Computed values

monoclinic calcium bismuth antimonide Ca8Bi3Sb3 in C2, No. 5, at 300 kelvin; r2SCAN+rVV10 (remark: metallic, and in good metals electrons carry most of the heat; the lattice part leaves out scattering by electrons, so may be too high); lattice thermal conductivity: 1.0 W/(m K); isotopically pure lattice thermal conductivity: 1.0 W/(m K); lattice thermal conductivity in 100 nm grains: 0.80 W/(m K); lattice thermal diffusivity: 0.77 mm²/s; isochoric heat capacity: 1.31 MJ/(m³ K); heat capacity weighted anharmonic linewidth percent of frequency: 2.7
hexagonal Ba-Ca-Ga compound Ba3CaGa3 in P63/mmc, No. 194; r²SCAN; shear modulus: 12 GPa; Young's modulus: 30 GPa
CdI2-type HfSe2, uniaxial strain ∥ [1-100]: +0.8%; r2SCAN+D3(BJ); lowest optical phonon at the zone centre (negative if imaginary): 103.8 cm⁻¹
monoclinic lithium strontium neptunium fluoride Li2SrNpF8 in C2, No. 5; r²SCAN; magnetisation: 0.22 T
rhombohedral aluminum chromium sulfide Al3CrS6 in R3, No. 146; r²SCAN; rms displacement at 298 K (Al, c): 0.086 Å; rms displacement at 298 K (Al, perpendicular to c): 0.082 Å; rms displacement at 298 K (Cr, c): 0.079 Å; rms displacement at 298 K (Cr, perpendicular to c): 0.068 Å; rms displacement at 298 K (S, c): 0.082 Å; rms displacement at 298 K (S, perpendicular to c): 0.074 Å
tetragonal europium gadolinium aluminum oxide EuGdAlO4 in I4mm, No. 107; r²SCAN; energy of formation: -3.4 eV/atom
monoclinic potassium sodium lead oxide K2Na2PbO4 in C2/m, No. 12; HSE06; density: 4.315 g/cm³; mean distance to the nearest neighbour: 2.284 Å; lattice constant a: 12.49 Å; lattice constant b: 3.540 Å; lattice constant c: 8.697 Å; β of the conventional cell: 127.7 °
tetragonal ordered BaZr0.75Ti0.25O3 in I4mm, No. 107; r2SCANh; energy of formation: -3.6 eV/atom
gallium arsenide GaAs, V_As–N_As pair; HSE06 (remark: N_As–v_As can rearrange into a lower defect); transition level above valence band (+3/+1): 0.08 eV; transition level below conduction band (+3/+1): 1.27 eV; transition level above valence band (+1/-1): 0.76 eV; transition level below conduction band (+1/-1): 0.59 eV
BaB4Se7 in Pmn21, at 300 K; r²SCAN; frequency below which heat is carried (50%): 44 cm-1; frequency below which heat is carried (90%): 183 cm-1
orthorhombic potassium sodium tin arsenide K3Na2SnAs3 in Cmce, No. 64; r2SCAN + SOC; valence spin splitting: 0.00 meV; valence spin splitting coefficient α: 0.00 eV Å; conduction spin splitting: 0.00 meV; conduction spin splitting coefficient α: 0.00 eV Å
EuOBr in P4/nmm; rev-vdW-DF2+SOC; net moment: 2.0 μB/atom
BaMn2O(PO4)2 in C2; r2SCAN+U (remark: the magnetic order is undecided); net moment: 0.6 μB/atom
Co4Ni8CuZn3 in Pm-3m, double counting: fixed, kelvin: 600; PBEsol+DMFT at 600 K with a fixed double counting, paramagnetic; paramagnet's gap by DMFT: 0.0 eV; paramagnet's largest lasting local moment along one axis by DMFT: 1.70 μB; largest instantaneous local moment along one axis by DMFT: 1.88 μB
orthorhombic thallium actinium manganese oxide TlAcMn2O6 in Imm2, No. 44; r2SCAN+U; plasma frequency: 3.24 eV; rms Fermi velocity: 5.23 ×10⁵ m/s; resistivity times mean free path: 25.6 ×10⁻¹⁶ Ω m²; lowest plasma frequency: 2.86 eV; highest plasma frequency: 3.49 eV; resistivity times mean free path along best axis: 22.6 ×10⁻¹⁶ Ω m²
trigonal CsCuIF in P3m1, No. 156; r2SCAN+rVV10; energy above hull: 103 meV/atom; cohesive energy: 3.35 eV/atom; density: 5.02 g/cm³; formation energy with spin-orbit coupling: -1.527 eV/atom